[r2SCAN+D4] CuAuH2S2 [Cmme, orthorhombic]: exfoliation energy = 22.6 meV/Å²
[PBEsol+SOC] Mo2AsP [P-6m2, hexagonal]: density of states within about 0.2 eV of the Fermi level = 0.431 states/eV per atom, mean Fermi velocity = 5.666 10⁵ m/s
[r2SCAN meta-GGA] Pb7Th3Si6O25 [P3, trigonal]: energy above competing phases = 46 meV/atom
[r2SCAN meta-GGA] Li5Sr4Ta7O24 [R3]: net magnetic moment = 0.0 μB per atom
[r2SCAN+U] Sm2CoAlO6 [R-3, rhombohedral] (remark: 4f moments left out): net magnetic moment = 0.0 μB per atom
[at 0 K, r2SCAN] BaSrC4 [C2, monoclinic]: largest clamped Pockels coefficient r = 0.84 pm/V, clamped n³r in the best direction = 5.6 pm/V, largest clamped n³r over the permittivity along the field = 0.60 pm/V
[r2SCAN meta-GGA] Cs2NaLuF6 [Fm-3m]: density = 5.32 g/cm³, energy above competing phases = -32 meV/atom, cohesive energy = 4.79 eV/atom
[DD-r2SCANH with spin-orbit coupling] InNbO4 [P2/c, monoclinic]: calculated band gap = 5.5 eV
[PBE+D4] SbGaSe2Te [R3m, rhombohedral], ultrathin sheet, 1 layer thick: cleavage energy = 0.5 J/m²
[r2SCAN meta-GGA] In2IBr [C2/m, monoclinic]: net magnetic moment = 0.0 μB per atom
[DFT (PBEsol)] FeP2 [Pnnm, orthorhombic], at the lattice parameters of RuP2 (remark: doubtful: the gap is so narrow that the bands may be inverted): hole mass (harmonic mean over directions) = 2.250 m_e
[r2SCAN, fully quasi-harmonic] Heusler Ru2TiSn [Fm-3m, cubic]: mean linear thermal expansion at 300 K in the full quasi-harmonic approximation by r2SCAN = 7.3 10⁻⁶/K
[HSE06 hybrid DFT] Cs4UO5 [I4/m, tetragonal]: calculated least direct gap = 3.66 eV
[DFT (PBE)] TmPt2Sn [Fm-3m, cubic]: shear modulus = 9 GPa, Young's modulus = 27 GPa
[r2SCAN meta-GGA] w-BN [P63mc]: static dielectric constant = 7 [experiment: BN (phase not stated): static permittivity = 7.1]
[PET-OMat-S (machine-learned potential)] MgGeV2O8 [Amm2, orthorhombic]: lowest optical phonon at the zone centre (negative if imaginary) = -165.0 cm⁻¹